orthorhombic Ga4AlN4As (Imm2, #44) | rMS-RPBEl | volume per atom 13.3 Å³/atom
orthorhombic Mn2Cd5Ga (Pbam, #55) | r²SCAN | volume per atom 18.9 Å³/atom